Computed values

With DFT (r2SCAN), we obtain for Mg2WMoN4 (space group Pmmn) a magnetic moment of 0.00 μB per formula unit.

With DFT (r2SCAN), we obtain for Ni8FeS8 (space group Fm-3m) a magnetic moment of 0.00 μB per formula unit.

Calculations on Mg2CoGe6 (space group Cmce) with DFT (r2SCAN) yield a magnetic moment of 0.00 μB per formula unit.

Calculations on Rh2O3(II)-type Fe2O3 (space group Pbcn) with DFT (r2SCAN) yield a magnetic moment of 0.00 μB per formula unit.

Calculations on IrSb2 (space group P2_1/c) with r2SCAN+rVV10 yield a magnetic moment of 0.00 μB per formula unit.

With DFT (r2SCAN), we obtain for GaAl7O12 (space group R-3) a magnetic moment of 0.00 μB per formula unit.

With hybrid DFT (HSE06), we obtain for Ba8La15WO32 (space group R-3m) (remark: the magnetic order is undecided) a magnetic moment of 3.00 μB per formula unit.

Calculations on YBiGaSbO7 (space group Ima2) with DFT (r2SCAN) yield a magnetic moment of 0.00 μB per formula unit.

With DFT (r2SCAN), we obtain for LaFeZnAl2 (space group P4/mmm) a magnetic moment of 0.00 μB per formula unit.

With DFT (r2SCAN), we obtain for ScHfTi2Sb2 (space group I4mm) a magnetic moment of 0.00 μB per formula unit.

Calculations on B2 RuGa (space group Pm-3m) with r2SCAN0 yield a magnetic moment of 0.2 μB per formula unit.

With DFT (r2SCAN), we obtain for SrNi4PtSb3 (space group Amm2) a magnetic moment of 0.00 μB per formula unit.